First-principles data

Calculations on a vanadium substitutional on calcium in AgCaLaTe₃ in P2₁/m with r2SCAN+rVV10 with HSE06 band edges (remark: further charges may be stable) yield an emission width at 300 K (electron capture at charge +1) of 0.23 eV. Calculations on Si₆TiV₂ in C222 (ion: Si, by: vacancy, directions: 1) with a learned potential (on structures that it relaxed and DFT didn't) yield a migration barrier for Si by vacancies along the easiest path, by a learned potential of 0.51 eV. With HSE06, we obtain for K2TlTaO4 in Fmm2 a calculated least direct gap of 4.43 eV, a calculated band gap with spin-orbit coupling of 3.79 eV and a calculated least direct gap with spin-orbit coupling of 4.17 eV. Calculations on AlPd₂Pr in Pnma with r²SCAN yield a permittivity at 633 nm (ε1) of -2.9 and a permittivity at 633 nm (ε2) of 19. Calculations on a neutral vacant copper site (site 2 of 4) in Ag₂Al₃Cu₇ in Imm2 (36-site supercell) with PBEsol yield a density of states within about 0.4 eV of the Fermi level of 0.273 states/eV per atom. Calculations on matlockite-type ClFSr in P4/nmm with r2SCAN+rVV10 yield a density of 4.05 g/cm³, an energy above competing phases of -63 meV/atom and a cohesive energy of 5.06 eV/atom. Calculations on P-3m1 Ni2In3(10-10) on P63/m Ca5P3O12F(11-20) with r2SCAN+rVV10 (remark: this method failed a lab check: work of separation) yield a work of separation of 0.75 J/m². Calculations on Sr2RhF7 in P21/c with r²SCAN yield an electronic permittivity of 2.55, an ionic permittivity of 6.12, a refractive index of 1.60, a birefringence of 0.027, a reflectance below the gap of 0.053 and an electronic polarisability of 11.3 Å³ per formula unit. Calculations on LaPd₂Y in P4/mmm (fixed LaYAg₂ cell) with HISS+SOC yield a calculated band gap of 0.0 eV. With PBEsol, we obtain for ordered Mg₀.₅Hg₀.₅Se₀.₇₅Te₀.₂₅ in R3m (fixed Cd₂Hg₂Se₃Te cell) (remark: without LO-TO splitting) a top optical phonon of 290 cm⁻¹. With revTPSS, we obtain for Co3Si in P63/mmc a net moment of 0.0 μB per atom. Calculations on AgNi₂Ta in I4/mmm with r²SCAN yield a density of states within about 0.2 eV of the Fermi level of 0.829 states/eV per atom and a mean Fermi velocity of 2.617 10⁵ m/s.